Simulation summary

DFT-HSE06 predicts that a copper vacancy in SnCu4P10 (space group No. 160) (site 9b, x/a = 0.16, y/b = 0.84, z/c = 0.21) has a (-1/0) thermodynamic transition level above the valence band edge of 0.02 eV and a (-1/0) thermodynamic transition level below the conduction band edge of 1.02 eV.

DFT-HSE06 predicts that antisite silicon on the aluminum sublattice in AlAgSiSe4 (space group No. 82) has a (-1/+1) thermodynamic transition level above the valence band edge of 2.16 eV and a (-1/+1) thermodynamic transition level below the conduction band edge of 0.78 eV.

r²SCAN+rVV10 with HSE06 band edges gives Sn on As's site in Sr3Si2As4 (space group C2/c) (site 8f at 0.25 0.2 0.28) a (0/+1) thermodynamic transition level above the valence band edge of 0.12 eV, a (0/+1) thermodynamic transition level below the conduction band edge of 1.38 eV, a (-1/0) thermodynamic transition level above the valence band edge of 0.91 eV and a (-1/0) thermodynamic transition level below the conduction band edge of 0.59 eV.

DFT-r2SCAN gives a complex of a calcium-for-hafnium substitution and an interstitial copper atom in monoclinic HfO2 (space group No. 14) a (0/+1) thermodynamic transition level above the valence band edge of 0.80 eV, a (-1/0) thermodynamic transition level above the valence band edge of 2.27 eV and a (-3/-1) thermodynamic transition level above the valence band edge of 4.35 eV.

PBE0 gives a complex of an aluminum-for-germanium substitution and a fluorine-for-oxygen substitution in alpha-quartz GeO2 (space group No. 152) (remark: Al_Ge–F_O(-2) is lower with its parts further apart) a (-2/0) thermodynamic transition level above the valence band edge of 5.85 eV.

DD-RSH-CAM gives a lanthanum vacancy in LaGeBO5 (space group No. 144) (remark: further charges may be stable) a (0/+1) thermodynamic transition level above the valence band edge of 2.58 eV, a (0/+1) thermodynamic transition level below the conduction band edge of 5.35 eV, a (-1/0) thermodynamic transition level above the valence band edge of 2.82 eV, a (-1/0) thermodynamic transition level below the conduction band edge of 5.11 eV, a (-3/-1) thermodynamic transition level above the valence band edge of 3.23 eV and a (-3/-1) thermodynamic transition level below the conduction band edge of 4.70 eV.

DFT-HSE06 predicts that Nb on Ti's site in TiSi2O6 (space group C2/c) has a (0/+1) thermodynamic transition level above the valence band edge of 4.22 eV, a (0/+1) thermodynamic transition level below the conduction band edge of 1.00 eV, a (-1/0) thermodynamic transition level above the valence band edge of 5.08 eV and a (-1/0) thermodynamic transition level below the conduction band edge of 0.13 eV.

r²SCAN+rVV10 with HSE06 band edges predicts that Se on Te's site in Cs2Te2 (space group Pbam) has a (-1/0) thermodynamic transition level above the valence band edge of 1.54 eV, a (-1/0) thermodynamic transition level below the conduction band edge of 0.29 eV, a (-2/-1) thermodynamic transition level above the valence band edge of 1.75 eV and a (-2/-1) thermodynamic transition level below the conduction band edge of 0.08 eV.